First-principles data

## hexagonal Ru₉Pt in No. 187
TPSS results
DOS near EF (about ±0.2 eV): 0.882 states/eV per atom

## rhombohedral Pt₂Pb₃Se₃Te₂ in No. 166
r2SCAN meta-GGA results
DOS near EF (about ±0.2 eV): 0.416 states/eV per atom